At the DFT-r2SCAN level, YAuIn2 in Cmcm shows a field gradient Vzz (Y) of 2.66 ×10²¹ V/m², a field gradient's asymmetry (Y) of 0.63, a field gradient Vzz (In) of 6.34 ×10²¹ V/m², a field gradient's asymmetry (In) of 0.37, a quadrupole coupling size (In) of 118 MHz and a highest NQR line (In) of 19.5 MHz.
At the DFT-r2SCAN level, Zr5Sb3 in P63/mcm shows a states at the Fermi level of 0.69 per eV per atom.
According to DFT-r2SCAN, ZrGa2Al in I-4m2 (remark: metallic, and in good metals electrons carry most of the heat) has an electronic thermal conductivity by Wiedemann Franz at 300 K of 57 W/(m K), a bulk over shear modulus of 1.30, a longitudinal sound speed of 6.01 km/s, a transverse sound speed of 3.70 km/s, a mean sound speed of 4.08 km/s, a Debye temperature of 470 K and a minimum lattice thermal conductivity of 1.1 W/(m K).
At the MS-PBEl level, BaRh2GaAs in I4mm shows a density of states within about 0.2 eV of the Fermi level of 0.258 states/eV per atom.
At the DFT-r2SCAN level, rock-salt yttrium monoxide shows a density of 6.32 g/cm³, an energy above competing phases of 233 meV/atom, a cohesive energy of 6.47 eV/atom and a states at Fermi level of 0.39 per eV per atom.
At the DFT-HSE06 level, a (10-10)-oriented film of RhPdAs (~11 Å thick, indexed on the ordered crystal's axes) shows a density of states within about 0.2 eV of the Fermi level of 0.249 states/eV per atom.
According to DFT-r2SCAN, ordered Mg0.5Zn1.5Au in Immm has an absorption of a small sphere in water (400 to 700 nm) of 13 μm²/μm³ and an absorption of a small sphere in water (700 to 1350 nm) of 2.9 μm²/μm³.
At the DFT-r2SCAN level, LaNb3O9 in P21/m shows a percent change of axes for 1 percent of volume (a) of 0.27, a percent change of axes for 1 percent of volume (b) of 0.29 and a percent change of axes for 1 percent of volume (c) of 0.44.
According to DFT-r2SCAN, Cu2In2TeS3 in C2 (at 300 K) has a frequency below which heat is carried (50%) of 34 cm-1 and a frequency below which heat is carried (90%) of 59 cm-1.
At the DFT-HSE06 level, Ti3Te3S in P21/m shows a calculated band gap of 0.00 eV.
According to MACE-MPA-0 (machine-learned potential), Ba2AsI in R3m has a lowest optical phonon at the zone centre (negative if imaginary) of 47.40 cm⁻¹.
According to DFT-r2SCAN, YCo3Ga2 in Cmmm has a density of 7.42 g/cm³, an energy above competing phases of 54 meV/atom, a cohesive energy of 4.33 eV/atom and a states at Fermi level of 0.60 per eV per atom.
At the r²SCAN+U+rVV10 level, PuTiBr6 in C2/m shows an energy above hull of 65 meV/atom, a density of 5.11 g/cm³ and a formation energy with spin-orbit coupling of -1.601 eV/atom.
According to DFT-HSE06, C6H4CdN4S2 in P21/m has a calculated band gap of 3.61 eV.
At the DFT-r2SCAN level, ordered Mg0.5Zn0.5Co2S4 in F-43m (remark: signs depend on the cell's orientation) shows a Pockels coefficient (r41) of -0.68 pm/V.
At the DFT-r2SCAN level, K2ZnGeO4 in Pca21 shows an electrons per atom (filled shells, Ge 4p) of 1.0, a band centre from the valence band top (filled shells, Ge 4p) of -3.36 eV, an electrons per atom (filled shells, O 2p) of 5.2 and a band centre from the valence band top (filled shells, O 2p) of -1.75 eV.
At the r²SCAN+U and HSE06 level, La4V5Si4O22 in P-1 shows a highest polar longitudinal frequency of 1179 cm-1.
According to DFT-r2SCAN, the (001) surface of Sr5Co2N4 in P4/ncc (ending in 4 Sr over 4 N) (remark: The ionisation energy lies outside the usual range, so it may be wrong) has a moment within spheres of topmost atoms (Co) of 1.59 μB.
According to DFT-r2SCAN, W3Cr5(031) in Amm2 has a surface energy of 3.22 J/m².
According to DFT-r2SCAN, Na2ZrGe2O7 in P-1 has a mean Bader charge (Na) of 0.89 e, a mean Bader charge (Zr) of 2.75 e, a mean Bader charge (Ge) of 2.47 e and a mean Bader charge (O) of -1.35 e.
According to DFT-r2SCAN, La3AgAl3Sn2 in P-62m has an interband ε2 (0.5 eV) of 27, an interband ε2 (0.75 eV) of 23, an interband ε2 (1 eV) of 38, an interband ε2 (1.25 eV) of 37, an interband ε2 (1.5 eV) of 29 and an interband ε2 (2 eV) of 27.
According to DFT-r2SCAN, HfZr2PtAu2Al3 in Amm2 has a nearest neighbours (Au–Al) of 2.61 Å, a nearest neighbours (Pt–Al) of 2.62 Å, a nearest neighbours (Hf–Pt) of 2.76 Å and a nearest neighbours (Zr–Pt) of 2.81 Å.
According to DFT-r2SCAN, Ti3PdN in I4/mcm has a mean interband ε2 from 800 to 2500 nm of 32.
At the DFT-r2SCAN level, Mg2PdSn in P4/mmm shows a unscreened plasma energy of free electrons of 7.58 eV, a least unscreened plasma energy over polarisations of 6.55 eV, a lowest plasmon of 12.23 eV, a plasmonic quality −ε1/ε2 at 633 nm of 2.4, a sunlight absorbed by an opaque piece of 20 % and a daylight through a 10 nm film of 33 %.
At the DFT-r2SCAN level, Ta3BN in Cmcm shows a density of 15.04 g/cm³, an energy above competing phases of 46 meV/atom, a cohesive energy of 7.90 eV/atom and a states at Fermi level of 0.31 per eV per atom.
According to r²SCAN+rVV10 with HSE06 band edges, Fm-3m PtIn2(111) on P63/m Si3N4(10-10), fit 2 (remark: this method failed a lab check: a barrier's change between two metals on one substrate) has an electron barrier of 4.11 eV and a hole barrier of 1.68 eV.
At the DFT-HSE06 level, a vacancy on the Tl sublattice (V(Tl)) in Tl2GeSe3 in P-1 (crystallographic site 2i, (x, y, z) = (0.25, 0.18, 0.89)) shows a transition level above valence band (0/-1) of 0.02 eV and a transition level below conduction band (0/-1) of 1.58 eV.
At the DFT-r2SCAN level, Ti6RhSe2 in P-62m shows a colour CIELAB (L*) of 81, a colour CIELAB (a*) of 1, a colour CIELAB (b*) of 6 and a colour CIELAB (C*) of 6.
At the r²SCAN+rVV10 level, Ba3AsN in P63/mmc (remark: elastically unstable) shows a density of 5.58 g/cm³.
At the DFT-r2SCAN level, BaMg10Au2 in Fmmm shows a states at the Fermi level of 0.52 per eV per atom.
According to PET-OMat-S+D3(BJ) (machine-learned potential), Rb2Se5(010) in C2/m (t_film = 8.5 Å) has a surface energy of 0.37 J/m².
At the DFT-r2SCAN level, NiPd2Au in R-3m shows a sizes of spin moments (with spin-orbit coupling, Ni) of 1.16 μB, a sizes of spin moments (with spin-orbit coupling, Pd) of 0.21 μB and a net spin moment (with spin-orbit coupling) of 1.49 μB per formula unit.